Formula  Space group  Method  Total spin moment [μB/formula unit]
B3AsSe2  R3m  r2SCAN+rVV10  0.00